First-principles data

When ordered Ga0.75Al0.25Sb in Amm2 ([001] axis strained uniaxially by +1.2%) is calculated with SOGGA, the lowest optical phonon at the zone centre (negative if imaginary) is 39.05 cm⁻¹.

We ran hybrid DFT (HSE06) on CsBaSb in P4/nmm and found that its calculated smallest direct gap is 1.572 eV.

We ran hybrid DFT (HSE06) on C24H40N2O12 in P-1 and found that its calculated band gap is 3.23 eV.

When Y2ScAlS6 in R3 is calculated with DFT (r2SCAN), the lowest optical phonon at the zone centre (negative if imaginary) is 102.9 cm⁻¹, the mean electronic relative permittivity is 6.447, the long-wavelength refractive index (mean over directions) is 2.539 and the birefringence (extraordinary less ordinary index) is -0.007.

We ran r2SCAN shifted to the HSE06 gap on SrIrF6·2H2O in P2_1/c and found that its refractive index at long wavelengths is 1.56, its electronic permittivity is 2.42, its refractive index at 589 nm is 1.59, its birefringence at long wavelengths is 0.033, its birefringence at 589 nm is 0.056 and its onset of direct absorption at 1 per μm is 2.28 eV.

We ran DFT (r2SCAN) on a-Si0.71Sc0.29O1.4N0.31 (remark: a learned potential made the glass) and found that its formation energy is -2.728 eV/atom.

When Ni3Zn2Ga in P4/mmm is calculated with DFT (r2SCAN), the electrons per atom (filled shells, Ni 3d) is 9.0, the band centre from the Fermi level (filled shells, Ni 3d) is -2.00 eV, the electrons per atom (filled shells, Zn 3d) is 10, the band centre from the Fermi level (filled shells, Zn 3d) is -7.51 eV, the electrons per atom (filled shells, Ga 4s) is 1.1 and the band centre from the Fermi level (filled shells, Ga 4s) is -7.90 eV.

When Cu2HgSiSe3S in Cm (at 300 K) is calculated with DFT (r2SCAN), the frequency below which heat is carried in 100 nm grains (50%) is 34 cm-1 and the frequency below which heat is carried in 100 nm grains (90%) is 88 cm-1.

When Ti2VMo2 in R-3m is calculated with DFT (r2SCAN), the magnetisation is 0.094 T and the spin polarisation at Fermi level is 0.0 %.

When barium zinc niobium oxide in P-3m1 is calculated with DFT (r2SCAN), the strongest infrared line is 133 cm-1, the strongest infrared line's intensity is 5657 km/mol, the total infrared intensity is 19267 km/mol and the highest polar longitudinal frequency is 787 cm-1.

When H-type lanthanum pyrosilicate is calculated with DFT (r2SCAN), the hole Frohlich coupling is 10.6 and the mean longitudinal polar phonon is 56 meV.

We ran r2SCAN+rVV10 on caesium magnesium chloride in P6_3/mmc and found that its bulk over shear modulus is 2.02, its longitudinal sound speed is 3.25 km/s, its transverse sound speed is 1.78 km/s, its mean sound speed is 1.98 km/s, its Debye temperature is 196 K and its minimum lattice thermal conductivity is 0.42 W/(m K).

We ran DFT (r2SCAN) on Ta4Nb5V in P4/mmm and found that its shear modulus is 44.5 GPa, its Young's modulus is 123 GPa, its Poisson ratio is 0.38, its density is 11.6 g/cm³, its hydrostatic bulk modulus is 175 GPa and its universal anisotropy index is 0.15.

When P on Si's site in CaSiN2 in Pbca (site 8c at 0.23 0.52 0.81, in the growth that favours it most) is calculated with r2SCAN with HSE06 band edges (remark: further charges may be stable), the formation energy with Fermi level at valence band top (charge +1) is -2.01 eV and the formation energy with Fermi level at valence band top (charge -1) is 6.07 eV.

When SrMgPd in Pnma is calculated with DFT (r2SCAN), the net moment is 0.00 μB/atom.

When a HfZn2 contact to Ge(110) is calculated with r2SCAN with HSE06 band edges (remark: this method failed its lab check), the electron barrier is 0.66 eV and the hole barrier is -0.01 eV.

We ran r2SCAN+rVV10 on (As4SeS2)(As4S3)2 in Cm and found that its bulk modulus is 12 GPa.

We ran DFT (r2SCAN) on calcium pyroniobate in C2/m and found that its vibrational free energy (50 K) is 66 meV/atom, its vibrational free energy (100 K) is 65 meV/atom, its vibrational free energy (200 K) is 55 meV/atom, its vibrational free energy (298 K) is 37 meV/atom, its vibrational free energy (600 K) is -53 meV/atom and its vibrational free energy (1000 K) is -227 meV/atom.

When Sc5BiSb4 in Immm is calculated with r2SCAN+rVV10, the states at the Fermi level is 0.15 per eV per atom.

When Au2PbGa2 in P6_3/mmc is calculated with MACE-MPA-0 (machine-learned potential), the volume is 22.8 Å³/atom.

We ran DFT (r2SCAN) on IrSbS in Pca2_1 and found that its distance to the next valence band is 0.00 eV.

We ran DFT (PBEsol) on a (100)-oriented surface of TaIrO4 in C2/m (film thickness 11.9 Å) and found that its surface energy is 1.54 J/m2.

When P on Si's site next to interstitial H in 4H-SiC in P63mc is calculated with hybrid DFT (HSE06), the transition level above valence band (+2/0) is 1.35 eV and the transition level below conduction band (+2/0) is 1.79 eV.

When KNa2At3 in I4/mmm is calculated with r2SCAN+rVV10, the electron density of states mass is 0.23 m_e, the effective density of conduction states at 300 K is 2.8e+18 per cm³, the distance to the next conduction band is 1.72 eV, the hole mass is 1.9 m_e, the hole density of states mass is 3.2 m_e and the effective density of valence states at 300 K is 1.5e+20 per cm³.